Mg3ZnSeTe3 [Cm, #8] by r2SCAN meta-GGA -> lowest optical phonon at the zone centre (negative if imaginary) 42.84 cm⁻¹
TiNiSi4 [R-3m], -0.75% uniaxial strain along [11-20] by DFT (PBEsol) -> lowest optical phonon at the zone centre (negative if imaginary) 157.0 cm⁻¹
Si7C [Pmm2, #25] by r2SCAN meta-GGA -> lowest optical phonon at the zone centre (negative if imaginary) 138.6 cm⁻¹
HgPdAu6 [I4/mmm, #139] by HSE06 hybrid DFT -> lowest optical phonon at the zone centre (negative if imaginary) 54.90 cm⁻¹
NaHS [P2_1/m, #11] by CAM-B3LYP -> lowest optical phonon at the zone centre (negative if imaginary) 84.77 cm⁻¹
ScPt6Al [P4/mmm, #123] by PET-OMat-S (machine-learned potential) -> lowest optical phonon at the zone centre (negative if imaginary) 75.19 cm⁻¹
PtCd2 [Fm-3m, #225] by PET-MAD-S 1.6 (machine-learned potential) -> lowest optical phonon at the zone centre (negative if imaginary) 125.5 cm⁻¹
SnZrI6 [R-3, #148] by r2SCAN meta-GGA -> lowest optical phonon at the zone centre (negative if imaginary) 20.18 cm⁻¹